Simulation summary

1. non-crystalline Si0.42Mg0.34Sc0.24Ox: r²SCAN (remark: a learned potential made the glass) computed band gap (tail states included) 4.303 eV
2. non-crystalline silicon aluminum titanium oxynitride (Si0.63Al0.32Ti0.05O1.602N0.158): HSE06 (remark: a learned potential made the glass) computed band gap (tail states included) 4.049 eV
3. non-crystalline Si0.44Al0.33La0.23Ox: HSE06 (remark: a learned potential made the glass) computed band gap (tail states included) 5.626 eV
4. amorphous Al43Si39Y18 oxide: HSE06 (remark: a learned potential made the glass) computed band gap (tail states included) 5.831 eV
5. amorphous Si62Ta20Mg18 oxynitride with 36% N: r²SCAN (remark: a learned potential made the glass) computed band gap (tail states included) 2.540 eV